Within r2SCAN+rVV10, lanthanum yttrium antimonide (LaYSb) (space group I4/mmm) is found to have a Sb 5s PDOS per atom integrated over occupied states of 1.5, a band center ε_5s − EF of occupied Sb states of -9.65 eV, a Sb 5p PDOS per atom integrated over occupied states of 3.7 and a band center ε_5p − EF of occupied Sb states of -2.91 eV.
Within r2SCAN+rVV10, Ca4As2Se (space group Fd-3m) is found to have an E above hull of 128 meV atom⁻¹, a cohesive energy per atom of 4.05 eV per atom and a crystallographic density Dx of 2.85 g cm⁻³.
Within r²SCAN, K2PbO2 (space group P-1) is found to have a ΔHf of -1.41 eV per atom.
Within r²SCAN, intermetallic Ta3Ru2In3 (space group P-62m) (remark: doubtful) is found to have a bulk resistivity at room temperature of 280.2 uOhm cm.
Within PET-MAD-S 1.6 (machine-learned potential), a two-dimensional (2D) nanosheet of In3Ga3Se4Te2 is found to have a ΔHf of -0.57 eV per atom.
hexagonal antiperovskite Ba3SbN (space group P63/mmc) was studied in r2SCAN+rVV10 shifted to the HSE06 gap, where its refractive index perpendicular to the c axis at 589 nm equals 3.62 and its n (E ∥ c, λ = 589 nm) equals 3.66.
a (1 1 0)-oriented intermetallic NbMn surface (space group Pm-3m) (NM calculation) was studied in r²SCAN, where its surface energy γ equals 2.95 J m⁻².
Within PBEsol, stannite-type Cu2HgSnS4 (-2.4% [100] uniaxial strain, lateral dimensions fixed) (remark: without LO-TO splitting) is found to have a top zone-centre optical mode of 349 cm^-1.
intermetallic TaNb14Zn (space group P4/mmm) was studied in r²SCAN, where its imaginary dielectric function ε2 (interband only) at 3 eV equals 18 and its imaginary dielectric function ε2 (interband only) at 5 eV equals 18.
Electrons in Ag2Mo3Te3O16 (space group C2) was studied in r2SCAN with spin–orbit coupling, where its Seebeck coefficient S at T = 600 K and doping concentration 1e+18 cm⁻³ equals -690 uV/K, its Seebeck coefficient S at T = 600 K and doping concentration 1e+19 cm⁻³ equals -492 uV/K, its Seebeck coefficient S at T = 600 K and doping concentration 1e+20 cm⁻³ equals -295 uV/K and its Seebeck coefficient S at T = 600 K and doping concentration 1e+21 cm⁻³ equals -110 uV/K.
ScCoNi3As4 (space group P63/mmc) was studied in r2SCAN+rVV10, where its ΔHf equals -0.28 eV per atom.
ScTiCo2Sb2 (space group Pmn21) was studied in r²SCAN, where its Sb 5s PDOS per atom integrated over occupied states equals 1.5, its band center ε_5s − EF of occupied Sb states equals -9.81 eV, its Sb 5p PDOS per atom integrated over occupied states equals 3.8 and its band center ε_5p − EF of occupied Sb states equals -3.28 eV.